Calculated properties

r2SCAN meta-GGA run on In3Al3As4P2 (space group Cm) finished: hole mass (harmonic mean over directions) = 0.252 m_e
BEEF-vdW run on ordered Hg0.4Zn0.6S0.8Se0.2 (space group Cm) finished: hole mass (harmonic mean over directions) = 0.247 m_e
r2SCAN meta-GGA run on Na5CuSb2 (space group R-3m) finished: hole mass (harmonic mean over directions) = 0.492 m_e
DFT-LDA run on ZrTeS4 (space group P2/m) finished: hole mass (harmonic mean over directions) = 0.194 m_e
DFT (PBEsol) run on Sn2TiO4 (space group P42/mbc), +3% uniaxial strain along [110], other dimensions held finished: hole mass (harmonic mean over directions) = 0.805 m_e, energy relative to the unstrained cell = 4.525 meV/atom, uniaxial stress, positive in tension = 3.435 GPa
N12 run on Lu2ScAlO6 (lutetium scandium aluminum oxide) (space group C2/m), uniaxial [010] strain of -3% finished: hole mass (harmonic mean over directions) = 1.124 m_e
v2-sregTM run on ordered Mg0.25Cd0.75Se0.75Te0.25 (space group P3m1) finished: hole mass (harmonic mean over directions) = 0.323 m_e
DFT (PBEsol) run on Ga2Al2As3Sb (space group Fmm2) finished: hole mass (harmonic mean over directions) = 0.140 m_e, shear modulus (Hill average) = 37.70 GPa, Young's modulus (Hill average) = 94.88 GPa, Poisson's ratio (Hill average) = 0.258, Vickers hardness (empirical estimate) = 5.693 GPa, longitudinal speed of sound in a polycrystal = 4.995 km/s
AM05 run on ordered GaAs0.5P0.25Sb0.25 (space group I-4) finished: hole mass (harmonic mean over directions) = 0.074 m_e, energy of mixing from Ga4P3Sb and Ga4As3Sb in the I-42m structure = 4.538 meV/atom
LMBJ run on CdAgRhH6 (space group F-43m) finished: hole mass (harmonic mean over directions) = 1.108 m_e
r2SCAN meta-GGA run on KRhSSe (space group R3m) finished: hole mass (harmonic mean over directions) = 1.400 m_e
r2SCAN+D3(BJ) run on ordered ScIn0.5Ga0.5O3 (space group P-3m1) finished: hole mass (harmonic mean over directions) = 0.802 m_e
WC run on ordered Ba0.5Sr0.5Y2O4 (space group F-43m) finished: hole mass (harmonic mean over directions) = 1.536 m_e, highest zone-centre vibration of the computed cell = 561.9 cm⁻¹
HSE06 hybrid DFT run on SrCaGe (strontium calcium germanide) (space group P-62m) (remark: doubtful: the gap is so narrow that the bands may be inverted) finished: hole mass (harmonic mean over directions) = 0.074 m_e
r2SCAN+rVV10+SOC run on ZnAsS3 (space group C2/m) finished: hole mass (harmonic mean over directions) = 0.676 m_e
DFT (PBEsol) run on LaLuY2O6 (lanthanum lutetium yttrium oxide) (space group Pm) (remark: doubtful) finished: hole mass (harmonic mean over directions) = 1.092 m_e
DFT (PBEsol) run on ordered BeSiP1.5Sb0.5 (space group C2) finished: hole mass (harmonic mean over directions) = 0.291 m_e, shear modulus (Hill average) = 61.22 GPa, Young's modulus (Hill average) = 148.7 GPa, Poisson's ratio (Hill average) = 0.214, longitudinal speed of sound in a polycrystal = 7.134 km/s
SG4 run on CsLiZrF6 (cesium lithium zirconium fluoride) (space group P312), biaxial ε∥ = +1.5%, (0001) plane finished: hole mass (harmonic mean over directions) = 2.952 m_e
rev-vdW-DF2 run on TiSOCl6 (space group P-1), under 2 GPa finished: hole mass (harmonic mean over directions) = 2.321 m_e
TASK run on SnPbMg2Se2Te2 (space group P3m1), biaxial ε∥ = -3%, (0001) plane finished: hole mass (harmonic mean over directions) = 0.585 m_e, median energy of the optical transitions = 5.024 eV
DFT (PBEsol) run on MgHgS2 (space group P3m1) finished: hole mass (harmonic mean over directions) = 0.284 m_e
AM05 run on Mg5Zn2O7 (space group I4/mmm) finished: hole mass (harmonic mean over directions) = 0.831 m_e
DFT (PBEsol) run on NaLuTe2 (sodium lutetium telluride) (space group R-3m) finished: hole mass (harmonic mean over directions) = 0.281 m_e, shear modulus (Hill average) = 20.73 GPa, Young's modulus (Hill average) = 51.49 GPa, elastic constant C11 = 71.07 GPa, elastic constant C12 = 18.45 GPa
MS-PBEl run on Ga2Se2Te (space group I41md), +1% biaxial strain in the (100) plane finished: hole mass (harmonic mean over directions) = 0.558 m_e, energy relative to the unstrained cell = 1.144 meV/atom, mean in-plane stress, positive in tension = 0.539 GPa
r2SCAN+D3(BJ) run on C2I4O2Pt2 (space group C2/c), at 2 GPa (remark: doubtful) finished: hole mass (harmonic mean over directions) = 1.667 m_e
DFT (PBEsol) run on Pb6CdS7 (space group I4/mmm) finished: hole mass (harmonic mean over directions) = 0.189 m_e, shear modulus (Hill average) = 27.71 GPa, Young's modulus (Hill average) = 71.44 GPa, elastic constant C11 = 96.65 GPa, elastic constant C12 = 57.13 GPa
r2SCAN meta-GGA run on CaLu2SnO6 (calcium lutetium tin oxide) (space group R3) (remark: doubtful) finished: hole mass (harmonic mean over directions) = 4.284 m_e
PBEsol+SOC run on NaAg3TiS4 (sodium silver titanium sulfide) (space group P-43m) finished: hole mass (harmonic mean over directions) = 0.705 m_e
rSCAN run on GaAsO4 (space group P21/c), with the lattice vectors of ScAsO4 finished: hole mass (harmonic mean over directions) = 1.578 m_e
HSE06+D3(BJ) run on PoSe2 (space group C2/m) (remark: doubtful) finished: hole mass (harmonic mean over directions) = 0.227 m_e
r2SCAN meta-GGA run on ordered TiI2.5Br0.5 (space group Cm) (remark: doubtful) finished: hole mass (harmonic mean over directions) = 4.295 m_e
rVV10 run on Ga2TeS (space group P63mc) finished: hole mass (harmonic mean over directions) = 0.372 m_e, shear modulus (Hill average) = 15.36 GPa, Young's modulus (Hill average) = 39.34 GPa, elastic constant C11 = 76.18 GPa, elastic constant C12 = 21.30 GPa